Computed values

DFT-r2SCAN gives AlAu14Ag (P4/mmm) a calculated SOC-corrected band gap of 0.00 eV.
DFT-HSE06 predicts that a randomly substituted solid solution of Ga0.625In0.375Se (P6_3/mmc) has a calculated SOC-corrected band gap of 1.54 eV and a calculated bowing constant of the band gap of 0.30 eV.
DFT-r2SCAN predicts that SrCa3Pt2 (Pmc21) has a calculated SOC-corrected band gap of 0.00 eV.
DFT-r2SCAN predicts that Fe2WAl (Fm-3m) has a calculated SOC-corrected band gap of 0.00 eV.
DFT-HSE06 gives Sc6As2Te3S (C2/m) a calculated SOC-corrected band gap of 0.00 eV.
DFT-r2SCAN gives CuFe3Sb8 (P2/m) a calculated SOC-corrected band gap of 0.00 eV.
DFT-r2SCAN predicts that Zn4Au5Ni (P4/mmm) has a calculated SOC-corrected band gap of 0.00 eV.
r²SCAN+rVV10 predicts that LaYSb (P4/nmm) has a calculated SOC-corrected band gap of 0.00 eV.
DFT-HSE06 predicts that Ta5N6 (P6_3/mcm) has a calculated SOC-corrected band gap of 0.00 eV.
DFT-r2SCAN predicts that AlPtIrTi (I-4m2) has a calculated SOC-corrected band gap of 0.00 eV.
DFT-HSE06 predicts that InScPo2 (R-3m) has a calculated SOC-corrected band gap of 0.00 eV.
DFT-HSE06 gives a random alloy of Cd0.9Mg0.1CN2 (R-3m) a calculated SOC-corrected band gap of 3.69 eV, a calculated minimum direct band gap of 3.77 eV and a calculated bowing constant of the band gap of 1.46 eV.